DFT results

r2SCAN with spin–orbit coupling predicts that CuHf₂LaN₄ (Cmcm) has a valence spin splitting of 0.00 meV, a valence spin splitting coefficient α of 0.00 eV Å, a conduction spin splitting of 0.00 meV and a conduction spin splitting coefficient α of 0.00 eV Å.

r2SCAN predicts that FeMn₄Nb (F-43m) has a field gradient Vzz (Nb) of -3.08 ×10²¹ V/m², a field gradient's asymmetry (Nb) of 0.00, a quadrupole coupling size (Nb) of 23.8 MHz, a highest NQR line (Nb) of 3.97 MHz, a field gradient Vzz (Mn) of -2.30 ×10²¹ V/m² and a field gradient's asymmetry (Mn) of 0.52.

PBEsol predicts that substitutional magnesium (site 3 of 3) in open-framework elemental silicon (Si24) (sublattice concentration 1/60) (remark: doubtful) has a net spin moment of the cell of 0.500 μB and a largest spin moment on one atom of 0.064 μB.

r2SCAN gives A15 Mo3Sn (Pm-3n) (-2% biaxial strain in the (001) plane) a density of 10.50 g/cm³, a mean distance to the nearest neighbour of 2.584 Å, a shortest distance from Mo to its first shell of neighbours of 2.480 Å, a longest distance from Mo to its first shell of neighbours of 3.133 Å and a strain normal to the (001) plane of 1.352 %.